compound & symmetry & method & result \\
\hline
monoclinic Mo₁₁Cr₅ intermetallic & No. 6 & DFT (r2SCAN) & mean Bader charge (Mo) -0.12 e; mean Bader charge (Cr) 0.25 e \\
monoclinic LiUI₄Br₂ & No. 12 & r²SCAN+rVV10 & mean Bader charge (Li) 0.90 e; mean Bader charge (U) 2.05 e; mean Bader charge (I) -0.46 e; mean Bader charge (Br) -0.56 e \\
orthorhombic Mn₂Rh intermetallic & No. 63 & DFT (r2SCAN) & mean Bader charge (Mn) 0.51 e; mean Bader charge (Rh) -1.01 e \\
Rh2In2Ga & Immm & DFT (r2SCAN) & mean Bader charge (Rh) -0.84 e; mean Bader charge (In) 0.61 e; mean Bader charge (Ga) 0.47 e \\
monoclinic cesium sodium uranium telluride (Cs₃NaU₂Te₆) & No. 12 & r²SCAN+rVV10 & mean Bader charge (Cs) 0.76 e; mean Bader charge (Na) 0.86 e; mean Bader charge (U) 1.79 e; mean Bader charge (Te) -1.12 e \\
monoclinic BaAu₂SnBi intermetallic & No. 11 & r²SCAN+rVV10 & mean Bader charge (Ba) 1.33 e; mean Bader charge (Au) -0.89 e; mean Bader charge (Sn) 0.39 e; mean Bader charge (Bi) 0.06 e \\
orthorhombic Ag₅Au₂In intermetallic & No. 55 & DFT (r2SCAN) & mean Bader charge (Ag) 0.06 e; mean Bader charge (Au) -0.48 e; mean Bader charge (In) 0.65 e \\
orthorhombic Ge₂Ta₂O₇ & No. 36 & DFT (r2SCAN) & mean Bader charge (Ge) 1.40 e; mean Bader charge (Ta) 3.02 e; mean Bader charge (O) -1.26 e \\
monoclinic KTe₂I₈ & No. 12 & r²SCAN+rVV10 & mean Bader charge (K) 0.88 e; mean Bader charge (Te) 0.75 e; mean Bader charge (I) -0.30 e \\
monoclinic ordered AgSe₀.₅S₀.₅ & No. 8 & DFT (r2SCAN) & mean Bader charge (Ag) 0.48 e; mean Bader charge (Se) -0.36 e; mean Bader charge (S) -0.59 e \\
orthorhombic Sr₂PdBi₃ intermetallic & No. 25 & r²SCAN+rVV10 & mean Bader charge (Sr) 1.42 e; mean Bader charge (Pd) -0.80 e; mean Bader charge (Bi) -0.68 e \\
hexagonal CaGaSn intermetallic & No. 194 & DFT (r2SCAN) & mean Bader charge (Ca) 1.37 e; mean Bader charge (Ga) -0.47 e; mean Bader charge (Sn) -0.90 e \\
orthorhombic barium thorium sulfide (Ba₃ThS₇) & No. 44 & r²SCAN+rVV10 & mean Bader charge (Ba) 1.48 e; mean Bader charge (Th) 2.35 e; mean Bader charge (S) -0.97 e \\
orthorhombic C₂H₃N₅O₂ & No. 19 & r²SCAN+rVV10 & mean Bader charge (C) 1.06 e; mean Bader charge (H) 0.36 e; mean Bader charge (O) -0.56 e; mean Bader charge (N) -0.42 e \\
tetragonal Ca₂Rh₃IrGa₄ intermetallic & No. 115 & DFT (r2SCAN) & mean Bader charge (Ca) 1.45 e; mean Bader charge (Rh) -1.00 e; mean Bader charge (Ir) -1.16 e; mean Bader charge (Ga) 0.32 e \\
orthorhombic Sc₂TiCo₂ intermetallic & No. 71 & DFT (r2SCAN) & mean Bader charge (Sc) 1.46 e; mean Bader charge (Ti) 0.69 e; mean Bader charge (Co) -1.81 e \\